DFT results

Calculations on La2InSn (space group Amm2) with r2SCAN yield a unit cell volume of 261.7 Å³ and a number of atoms in the cell of 8.
Calculations on H₂TeNF₅ (space group P2₁) with r²SCAN+D3(BJ) yield a unit cell volume of 209.7 Å³ and a number of formula units Z of 2.
Calculations on BaPdAs (space group P6̄m2) with r2SCAN yield a unit cell volume of 78.65 Å³ and a number of formula units Z of 1.
Calculations on MnVTe₂ (space group R3̄m) with r²SCAN+rVV10 yield a unit cell volume (hexagonal axes, 12 atoms) of 284.9 Å³ and a volume per atom of 23.74 Å³.